DFT results

crystal, symmetry, system, functional, remark, result
h-BN, P63/mmc, vacancy of B next to a vacancy of N, r²SCAN, v_B can rearrange into a lower defect, "binding energy (v_B^{-} + v_N^{+} ⇌ (v_B–v_N)^{0}, positive if bound) 4.36 eV; binding energy (v_B^{-} + v_N^{0} ⇌ (v_B–v_N)^{-}, positive if bound) 5.68 eV"
rutile GeO2, P42/mnm, As-vacancy pair (As_Ge–v_Ge), HSE, As_Ge–v_Ge(+1) can rearrange into a lower defect; the host may rearrange around As_Ge–v_Ge(+1); As_Ge–v_Ge can rearrange into a lower defect; v_Ge(0) can rearrange into a lower defect; the host may rearrange around v_Ge(0); v_Ge can rearrange into a lower defect, "binding energy (As_Ge^{+} + v_Ge^{0} ⇌ (As_Ge–v_Ge)^{+}, positive if bound) 0.41 eV"
periclase (MgO), -, Al-B pair (Al_Mg–B_Mg), PBE0, Al_Mg–B_Mg(-1) has rearranged away from the named sites; Al_Mg–B_Mg can rearrange into a lower defect; some electrons of B_Mg(-2) may be the host's own, "binding energy (Al_Mg^{+} + B_Mg^{2-} ⇌ (Al_Mg–B_Mg)^{-}, positive if bound) 1.47 eV"
Si2N2O, Cmc21, F-O pair (F_O–O_N), HSE, -, "binding energy (F_O^{+} + O_N^{+} ⇌ (F_O–O_N)^{2+}, positive if bound) -0.60 eV; binding energy (F_O^{-} + O_N^{+} ⇌ (F_O–O_N)^{0}, positive if bound) 1.99 eV; binding energy (F_O^{-} + O_N^{-} ⇌ (F_O–O_N)^{2-}, positive if bound) 0.41 eV"
zinc-blende GaAs, -, Zn-vacancy pair (Zn_Ga–v_Ga), HSE, Zn_Ga–v_Ga can rearrange into a lower defect; v_Ga can rearrange into a lower defect, "binding energy (Zn_Ga^{-} + v_Ga^{-} ⇌ (Zn_Ga–v_Ga)^{2-}, positive if bound) -0.09 eV; binding energy (Zn_Ga^{-} + v_Ga^{2-} ⇌ (Zn_Ga–v_Ga)^{3-}, positive if bound) -0.35 eV; binding energy (Zn_Ga^{-} + v_Ga^{3-} ⇌ (Zn_Ga–v_Ga)^{4-}, positive if bound) -0.84 eV"
HfZrO4, Pc, "Mg on Hf's site next to W on Hf's site, an ordered alloy", PBE0, some electrons of Mg_Hf–W_Hf(-6) may be the host's own; Mg_Hf–W_Hf(-6) may not be converged; some electrons of W_Hf(-4) may be the host's own, "binding energy (Mg_Hf^{2-} + W_Hf^{4-} ⇌ (Mg_Hf–W_Hf)^{6-}, positive if bound) -0.89 eV"
beta-Ga2O3, C2/m, C-H pair (C_O–H_i), r²SCAN, the host may rearrange around C_O(+2), "binding energy (C_O^{2+} + H_i^{+} ⇌ (C_O–H_i)^{3+}, positive if bound) 0.09 eV"
zinc-blende Si0.5Ge0.5, -, "B-vacancy pair (B_Si–v_Ge), chemically ordered alloy", HSE, B_Si–v_Ge(-1) can rearrange into a lower defect; B_Si(-1) can rearrange into a lower defect; v_Ge(0) can rearrange into a lower defect, "binding energy (B_Si^{-} + v_Ge^{0} ⇌ (B_Si–v_Ge)^{-}, positive if bound) 0.14 eV"
HfSiO4, I41/amd, F-vacancy pair (F_O–v_Hf), HSE, the host may rearrange around F_O–v_Hf(+2); a lower state of F_O–v_Hf(+2) may be missing; the host may rearrange around v_Hf(+2), "binding energy (Fermi energy at the valence band edge, positive if bound) 0.55 eV"
bixbyite In2O3, -, Al-Ga pair (Al_In–Ga_In), PBE0, -, "binding energy (Al_In^{+} + Ga_In^{0} ⇌ (Al_In–Ga_In)^{+}, positive if bound) 0.12 eV; binding energy (Al_In^{0} + Ga_In^{0} ⇌ (Al_In–Ga_In)^{0}, positive if bound) -0.14 eV"
baddeleyite (ZrO2), -, Al-F pair (Al_Zr–F_i), HSE, Al_Zr–F_i(0) can rearrange into a lower defect; Al_Zr–F_i can rearrange into a lower defect; the host may rearrange around F_i(0); F_i can rearrange into a lower defect, "binding energy (neutral pair from neutral constituents, positive if bound) 2.02 eV"
polar orthorhombic HfO2, Pca21, Sr-Ta pair (Sr_Hf–Ta_Hf), HSE, Sr_Hf–Ta_Hf(-7) may not be converged; some electrons of Sr_Hf–Ta_Hf(-7) may be the host's own; some electrons of Ta_Hf(-5) may be the host's own; Ta_Hf(-5) may not be converged, "binding energy (Sr_Hf^{2-} + Ta_Hf^{5-} ⇌ (Sr_Hf–Ta_Hf)^{7-}, positive if bound) -1.17 eV"
rutile SnO2, P42/mnm, Sb on Sn's site next to a vacancy of O, r²SCAN, -, "binding energy (Sb_Sn^{+} + v_O^{2+} ⇌ (Sb_Sn–v_O)^{3+}, positive if bound) -1.00 eV; binding energy (Sb_Sn^{+} + v_O^{0} ⇌ (Sb_Sn–v_O)^{+}, positive if bound) 0.55 eV"
hexagonal La2O3, P-3m1, Sr-H pair (Sr_La–H_i), HSE, the host may rearrange around Sr_La–H_i(+1); the host may rearrange around Sr_La(+1), "binding energy (Fermi level at the host's own trapped hole's level, positive if bound) 0.25 eV"
molybdenite (MoS2), P63/mmc, O-Ti pair (O_S–Ti_Mo), HSE, -, "binding energy (Fermi energy at the valence band edge, positive if bound) 0.43 eV; binding energy (Fermi energy at mid-gap, positive if bound) 0.30 eV; binding energy (Fermi energy at the conduction band edge, positive if bound) 0.30 eV; binding energy (neutral pair from neutral constituents, positive if bound) 0.43 eV"
alpha-SnO, P4/nmm, F-Y pair (F_O–Y_Sn), HSE, F_O–Y_Sn(+2) has rearranged away from the named sites, "binding energy (F_O^{+} + Y_Sn^{+} ⇌ (F_O–Y_Sn)^{2+}, positive if bound) 0.18 eV"